First-principles data

Formula  Symmetry  Method  Cell volume V (Z = 4) [Å³]
Cs2MgAs2  #72  r²SCAN+rVV10  829.8